Calculated properties

With r²SCAN shifted to the HSE06 gap, we obtain for MgAl2O4 (Imma) an onset of direct absorption at 1 per μm of 6.70 eV, a calculated onset above band gap of 0.07 eV, an onset of direct absorption at 10 per μm of 7.56 eV, a direct absorption at 589 nm of 0.00 per μm and an efficiency of an ideal solar cell 0.5 μm thick by direct absorption of 0.0 %.